Ca3VN3 (Cmcm), Pb substituting for V, 1 in 4 | r2SCAN+rVV10 | net μ_spin per cell: 1 μ_B | largest local spin magnetic moment μ_spin: 0.387 μ_B
YRhPdSn (F-43m) | r2SCAN (remark: metallic, and in good metals electrons carry most of the heat) | B/G: 4.09 | speed of sound (longitudinal): 4.33 km s⁻¹ | S-wave velocity V_S: 1.86 km s⁻¹ | mean sound velocity v_m: 2.10 km s⁻¹ | Θ_D: 236 K | κ_ph,min: 0.64 W m⁻¹ K⁻¹